ErB2C2 in No. 127
functional: r²SCAN
isochoric heat capacity (50 K): 11.5 J/(mol K)
isochoric heat capacity (100 K): 26.5 J/(mol K)
isochoric heat capacity (200 K): 51.5 J/(mol K)
isochoric heat capacity (298 K): 71.0 J/(mol K)
isochoric heat capacity (600 K): 102.0 J/(mol K)
isochoric heat capacity (1000 K): 115.0 J/(mol K)

KSrBe2(BO3)2F in No. 176
functional: r²SCAN
isochoric heat capacity (50 K): 35 J/(mol K)
isochoric heat capacity (100 K): 88 J/(mol K)
isochoric heat capacity (200 K): 157 J/(mol K)
isochoric heat capacity (298 K): 204 J/(mol K)
isochoric heat capacity (600 K): 274 J/(mol K)
isochoric heat capacity (1000 K): 303 J/(mol K)